DFT results

Y7Cu2P3S5 (P3m1) / r2SCAN, for the best-conducting or the mean polarisation (remark: above a zero of ε1 at 1.60 eV that is too damped to count) / energy ħω_pl of the lowest plasma resonance (highest-conductivity or mean polarisation) 17.57 eV
schafarzikite (FeSb2O4) / PBE / spin moment at the Fe site 3.33 Bohr magnetons [expt.: ordered moment = 3.8 μB (for Fe, 4.2 K)]
Sr2LaTaO6 (C2/m) / r2SCAN / pressure derivative of the band gap 10.0 meV/GPa / computed V(dE_g/dV) -1.32 eV / bulk modulus under hydrostatic loading 133 GPa
C14H10BrNO2 (P-1) / r2SCAN+rVV10 / distance to the convex hull 257 meV atom⁻¹ / crystal binding energy relative to isolated atoms 5.24 eV/atom / ρ_calc 1.82 g/cc
Al2Se3 (Cc), F on Se's site, site 4a at 0.2 0.09 0.63 / r2SCAN with HSE06 band edges / full width at half maximum of the emission band at 300 K for hole capture at charge 0 0.61 eV
Sn2VTe4 (P-1) / PET-OMat-S (machine-learned potential) / arithmetic mean of the Voigt and Reuss shear moduli 15.48 GPa / VRH Young's modulus 41.17 GPa / maximum zone-centre phonon frequency ω_max of the modelled cell 194.0 cm-1 / Voigt-Reuss-Hill Poisson ratio ν_VRH 0.330 / longitudinal sound velocity vl (polycrystalline) 3.111 km/s / transverse acoustic velocity vT in polycrystalline form 1.568 km/s
Ti3Cu4Si2 (P-62m) / r2SCAN / imaginary part of the dielectric constant due to interband transitions at 3 eV 13 / imaginary part of the dielectric constant due to interband transitions at 5 eV 10
ZnTi4N3 (P63/mmc) / r2SCAN / perceptual lightness L* 82 / a* (CIELAB colour) 1 / b* (CIELAB color) 4 / CIELAB chroma 5
MgSe2 (Pnnm) / r2SCAN / hole mass parallel to the c-axis 0.38 m₀ / m*h,a 1.1 m₀ / hole effective mass along the b axis 4.7 m₀
ZnGaON (Pmc21), at 600 K / r2SCAN / size of cubic forces relative to harmonic forces in per cent for classical thermal motion 24 / % of heat-carrying phonon scattering from 4ph processes 14 / off-diagonal contribution to lattice thermal conductivity in percent 1
Li2WF6 (P-31m), P-31m order with 33% unlike pairs / PBEsol / relative energy vs. the P-31m ordering with 67% heteroatomic pairs 472.8 meV atom⁻¹
Be2Mn2Al3Rh5Se16 (P2/m), (001) surface / r2SCAN (remark: may be polar) / E_surf 0.80 J/m^2